Values from experiment

formula & method & heat capacity [k_B per atom] \\
\hline
I (mean over the range, 282 to 370 K) & experiment & 3.45 \\
I (mean over 0-100 C, 273 to 373 K) & experiment & 3.33 \\